Computed values

Rb4CrSe4 (P42/nmc); r2SCAN+rVV10; unit cell volume (Z = 2): 635.2 Å³; volume per atom: 35.29 Å³
TiW₅Sb₂ (P4̄m2); HSE06; unit cell volume: 131.7 Å³; number of formula units Z: 1; volume per atom: 16.46 Å³
La₂CuSi (Amm2); PBEsol; unit cell volume: 192.6 Å³; number of formula units Z: 2
Ge₂Nb₄GaSiSb₄ (I4̄2m); PET-OMat-S (machine-learned potential); unit cell volume (Z = 2): 461.9 Å³
B₂PSb (P3m1); PBEsol; cell volume: 58.36 Å³; number of formula units Z: 1
CaRhSb (Pnma); r²SCAN; cell volume V (12 atoms): 260.3 Å³; volume per atom: 21.69 Å³
Gd₂SnS₅ (Pbam); PBE+U; volume of the conventional unit cell: 344.8 Å³; number of atoms in the cell: 16
HfGe₄SiN₈ (C2/m); PET-OMat-S (machine-learned potential); cell volume (Z = 2): 295.4 Å³
TiS (P-6m2); PBE; volume of the unit cell: 29.76 Å³; number of formula units Z: 1
Ba₈PN₂ (C2/m); r2SCAN+rVV10; unit cell volume: 1148 Å³; number of formula units Z: 2
TlGeTe₃ (P2₁/m); r²SCAN (remark: doubtful: the cell's symmetry or starting geometry may have kept it from a lower structure); cell volume V (Z = 2): 318.1 Å³; volume per atom: 31.81 Å³
Hg₂STe (R3m); PBEsol; unit cell volume (hexagonal axes): 1076 Å³; number of formula units Z: 9